According to HSE06, trigonal BaSi2 in P-3m1 (at 2 GPa) has a density of states within about 0.2 eV of the Fermi energy of 0.217 states/eV per atom.